At the r²SCAN level, Y3AsSe2 (Immm, #71) shows a volume of the unit cell (Z = 2) of 290.4 Å³.

At the vdW-DF3-opt2 level, SnCdRbCsCl6 (R3, #146) shows a volume of the conventional unit cell (hexagonal axes, 30 atoms) of 913.7 Å³.

According to r2SCAN+rVV10, NbI3 (Pmmn, #59) has a cell volume V of 575.7 Å³ and a number of atoms in the cell of 16.

According to PET-OMAD-S (machine-learned potential), HfTa3P2 (I4mm) has a unit cell volume of 193.2 Å³ and a number of formula units Z of 2.

According to PBEsol, PbAu2 (Fd-3m, #227) has a volume of the unit cell (Z = 8) of 502.6 Å³ and a volume per atom of 20.94 Å³.

According to r2SCAN+rVV10, AlGaCdTeS3 (P1, #1) has a unit cell volume (Z = 1) of 174.0 Å³.

At the PET-OMat-S (machine-learned potential) level, Cu2NF (P-4m2, #115) shows a cell volume V of 47.65 Å³ and a number of atoms in the cell of 4.

At the r²SCAN level, TaNb2Au6Ga3 (Cmmm) shows a conventional cell volume of 410.2 Å³ and a number of formula units Z of 2.

At the HSE06 level, AlInTe2 (Cm, #8) shows a volume of the unit cell of 520.8 Å³, a number of formula units Z of 4 and a volume per atom of 32.55 Å³.

According to HISS+SOC, Al3W3Nb2TaTi3 (Imm2, #44) has a conventional cell volume of 389.3 Å³, a number of formula units Z of 2 and a volume per atom of 16.22 Å³.

At the r²SCAN level, Zn3Pt4PdMg2 (Pmm2, #25) shows a unit cell volume (Z = 2) of 291.2 Å³.

At the r2SCAN+rVV10 level, ZrTeSe2 (P21/m, #11) shows a unit-cell volume (Z = 2) of 242.6 Å³ and a volume per atom of 30.32 Å³.

According to TPSS, ZnCd5Te6 (R3, #146) has a volume of the conventional unit cell (hexagonal axes, 36 atoms) of 1250 Å³.

According to PBE, Co2Ho2Mg (Cmmm, #65) has a volume of the conventional unit cell of 208.8 Å³ and a number of atoms in the cell of 10.

At the r²SCAN level, PdRhYSi2 (I-4m2, #119) shows a conventional cell volume of 165.2 Å³ and a number of atoms in the cell of 10.

According to r2SCAN+rVV10, BiInTl (P-6m2, #187) has a unit cell volume of 87.84 Å³, a number of formula units Z of 1 and a volume per atom of 29.28 Å³.